crystal; symmetry; method; theoretical bandgap [eV]
ZrTiRh; P4/nmm; HSE03; 0.00
LuTiO3 perovskite; -; HSE06; 2.26